First-principles data

Y4Sb3Se in Cmmm was studied in DFT-PBEsol, where its net magnetic moment equals 0.00 μB per formula unit.
Within DFT-HSE06, Sr4GeO6 in R-3c is found to have a net magnetic moment of 0.00 μB per formula unit.
Cs2TlBr3 in C2/m was studied in DFT-PBE, where its net magnetic moment equals 0.00 μB per formula unit.
Within DFT-r2SCAN, CsPdF3 in P6_3/mmc (remark: the magnetic order is undecided) is found to have a net magnetic moment of 0.00 μB per formula unit.